| Crystal | Space group | Theory | Result |
|---|---|---|---|
| Ca8ZnCdO10 | R-3m | PBE | volume of the unit cell (hexagonal axes) 819.6 Å³; number of atoms in the cell 60 |
| Co$_{3}$Ce$_{2}$P$_{2}$N$_{2}$ | #63 | r2SCAN+rVV10 | unit cell volume 480.2 Å³; number of formula units Z 4; volume per atom 13.34 Å³ |
| IrNiRu | #107 | TM | unit cell volume 76.72 Å³; number of formula units Z 2 |
| Rh$_{2}$MgB$_{2}$ | #139 | MACE-MPA-0 (machine-learned potential) | cell volume V 117.6 Å³; number of formula units Z 2 |
| ReSbTe | #12 | r2SCAN+rVV10 | volume of the conventional unit cell 295.0 Å³; number of atoms in the cell 12 |
| α-HgNa | - | r2SCAN | unit cell volume 398.4 Å³; number of atoms in the cell 16 |
| PdTa$_{5}$ | #2 | PBEsol | unit cell volume 102.9 Å³; number of formula units Z 1 |
| Pd$_{3}$NiCo$_{2}$Fe$_{6}$ | #12 | EAM (force field) | unit-cell volume 300.4 Å³; number of atoms in the cell 24 |
| MgBa$_{2}$S$_{2}$I$_{2}$ | #139 | MS2 | unit cell volume 448.2 Å³; number of atoms in the cell 14; volume per atom 32.02 Å³ |
| C$_{13}$H$_{9}$BrO | #2 | r2SCAN+rVV10 | unit-cell volume 501.6 Å³; number of atoms in the cell 48 |
| In$_{2}$PAs | #156 | r2SCAN+D4 | volume of the unit cell 214.6 Å³; number of atoms in the cell 8 |
| BiGd$_{4}$SbC$_{4}$ | #123 | MACE-MPA-0 (machine-learned potential) | unit cell volume (10 atoms) 209.6 Å³ |
| forsterite (dimagnesium silicate) | - | PBE+D3 | unit cell volume 291.2 Å³; number of atoms in the cell 28 |
| AlCuAgSc | #216 | MS1 | cell volume (Z = 4) 259.6 Å³ |
| PbInNa$_{2}$ | #216 | PBE | conventional cell volume 459.6 Å³; number of atoms in the cell 16 |
| SrAlGaPo4 | I222 | PBEsol | cell volume V 478.7 Å³; number of formula units Z 2 |
| C15 Al$_{2}$Sc | - | BEEF-vdW | volume of the conventional unit cell (Z = 8) 433.0 Å³; volume per atom 18.04 Å³ |
| α-silver orthovanadate | - | r2SCAN | cell volume V (Z = 4) 463.0 Å³ |
| Os2Sb2TeS | P-1 | PBEsol | unit cell volume 243.5 Å³; number of atoms in the cell 12 |
| D022 vanadium trialuminide | #139 | MACE-MPA-0 (a learned potential that was trained on PBE), at its own relaxed structure and not DFT's | conventional cell volume (Z = 2) 113.8 Å³ |
| InHf$_{3}$N | #221 | r2SCAN | conventional cell volume (Z = 1) 87.70 Å³ |
| V$_{2}$O | #164 | LAK | conventional cell volume 32.31 Å³; number of formula units Z 1 |
| Ba$_{2}$STe | #160 | PET-OMat-S+D3(BJ) (machine-learned potential) | volume of the conventional unit cell (hexagonal axes) 447.9 Å³; number of formula units Z 3; volume per atom 37.33 Å³ |
| HgAu$_{2}$SiTe$_{4}$ | #121 | r2SCAN+SOC | volume of the conventional unit cell (16 atoms) 492.0 Å³; volume per atom 30.75 Å³ |